Simulation summary

With PBEsol, we obtain for the rubidium copper chloride Rb₂CuCl₃ [I4/mmm] a cell volume (12 atoms) of 349.9 Å³. Calculations on ZrO2 [P42/nmc] with PET-OMat-S (machine-learned potential) yield a unit-cell volume (6 atoms) of 69.35 Å³. With LDA, we obtain for intermetallic RbMg₄Bi₃ [P4/mmm] a unit cell volume (8 atoms) of 244.9 Å³ and a volume per atom of 30.61 Å³. With TM, we obtain for intermetallic LuMo₅ [P4/mmm] a unit cell volume of 101.5 Å³, a number of formula units Z of 1 and a volume per atom of 16.91 Å³. With r²SCAN+rVV10, we obtain for the europium magnesium fluoride EuMgF₄ [Cmc2₁] a cell volume (Z = 4) of 313.9 Å³. With r2SCAN, we obtain for rubidium chloride [P6₃/mmc] a volume of the unit cell of 144.6 Å³, a number of formula units Z of 2 and a volume per atom of 36.14 Å³. With r2SCAN, we obtain for ZnCoF6 [R-3] a cell volume V (hexagonal axes, 24 atoms) of 287.5 Å³. Calculations on intermetallic PdCu₂Sn₄ [R3̄m] with SevenNet-0 (machine-learned potential) yield a unit cell volume (hexagonal axes, Z = 3) of 444.7 Å³ and a volume per atom of 21.18 Å³. Calculations on bismuth oxytelluride [I4/mmm] with PBEsol yield a cell volume of 199.2 Å³, a number of formula units Z of 2 and a volume per atom of 19.92 Å³. Calculations on intermetallic MnIr₄Al₃ [Pmmm] with r2SCAN yield a unit-cell volume of 108.5 Å³ and a number of formula units Z of 1. With r2SCAN, we obtain for tetragonal BTO [P4mm] a unit cell volume of 65.49 Å³ and a number of formula units Z of 1. Calculations on NaVTeO₆ [P4̄2₁m] with r²SCAN+U yield a unit cell volume (18 atoms) of 210.4 Å³ and a volume per atom of 11.69 Å³. With r2SCAN, we obtain for Tl₂TeCl₄I₂ [I4/m] a cell volume (Z = 2) of 606.8 Å³. With r2SCAN, we obtain for rock-salt cadmium sulphide a cell volume of 162.7 Å³ and a number of formula units Z of 4. With r2SCAN, we obtain for the titanium tin carbide Ti₆Sn₂C [Fm3̄m] a unit cell volume of 586.4 Å³, a number of formula units Z of 4 and a volume per atom of 16.29 Å³. Calculations on ZnAlNOF₆ [Pnma] with HSE06+D3 yield a volume of the conventional unit cell (Z = 4) of 483.2 Å³. With r²SCAN+rVV10, we obtain for the sodium indium telluride NaInTe₂ [I4/mcm] a volume of the unit cell (16 atoms) of 493.4 Å³. With MACE-MPA-0 (machine-learned potential), we obtain for AgGaS2 [R3m] a unit cell volume (hexagonal axes, Z = 3) of 235.1 Å³ and a volume per atom of 19.59 Å³. Calculations on CsGeTeS2 [P1] with HSE06 yield a unit cell volume of 371.4 Å³ and a number of formula units Z of 2. Calculations on YScInN3 [Imm2] with PBE yield a unit cell volume (Z = 2) of 157.5 Å³ and a volume per atom of 13.13 Å³. With LDA, we obtain for intermetallic LiCa₂Os₃ [P6₃/mmc] a unit cell volume of 205.4 Å³ and a number of atoms in the cell of 12. With PBEsol, we obtain for Co6PdNi [Pmm2] a volume of the unit cell (Z = 1) of 87.71 Å³. Calculations on the gallium bismuth antimonide Ga₄Bi₃Sb [I4mm] with LDA yield a volume of the unit cell (Z = 2) of 406.8 Å³. With PBE, we obtain for Zr4MnAs [P4/mcc] a conventional cell volume of 237.5 Å³, a number of atoms in the cell of 12 and a volume per atom of 19.79 Å³. With PBEsol, we obtain for intermetallic RhAuCu₂Zn₄ [Pmmm] a cell volume (Z = 1) of 106.8 Å³. With r2SCAN, we obtain for the gallium indium arsenide Ga₇InAs₈ [Pm] a conventional cell volume of 374.6 Å³, a number of atoms in the cell of 16 and a volume per atom of 23.41 Å³. With PET-MAD-S 1.6 (machine-learned potential), we obtain for the tantalum aluminum carbide Ta₂Al₃C₄ [P6₃/mmc] a unit-cell volume of 200.3 Å³, a number of atoms in the cell of 18 and a volume per atom of 11.13 Å³. With HSE06, we obtain for intermetallic V₈Pd [I4/mmm] a unit cell volume of 237.1 Å³ and a number of atoms in the cell of 18. With r²SCAN+U, we obtain for manganese uranate [Cmmm] a unit-cell volume (12 atoms) of 157.3 Å³. With r²SCAN+rVV10, we obtain for K₄Po₃ [P6₃mc] a volume of the conventional unit cell (14 atoms) of 637.4 Å³. With HSE06+D3, we obtain for PoSe₂ [Pbca] a volume of the conventional unit cell (12 atoms) of 363.1 Å³. Calculations on intermetallic LaNi [Cmcm] with PET-OMATPES (a learned potential that was trained on r²SCAN), at its own relaxed structure and not DFT's yield a cell volume (Z = 4) of 181.2 Å³.